## MoOBr2 in Immm, bands: r2scan, kelvin: 600
r2SCAN+DMFT on the frontier bands at 600 K results
instantaneous local magnetic moment along one axis from DMFT on the frontier bands: 1.27 μ_B